Computed values

tetragonal NbPdRh2 in P4/mmm, tetragonal was studied in r²SCAN, where its states at the Fermi level equals 0.83 per eV per atom.

monoclinic CrMnO6Y2 in P21/c, monoclinic was studied in GW (G0W0@r2SCAN), where its calculated least direct gap equals 2.15 eV, its calculated band gap with spin-orbit coupling equals 2.01 eV, its quasiparticle weight at valence top equals 0.70 and its quasiparticle weight at conduction bottom equals 0.70.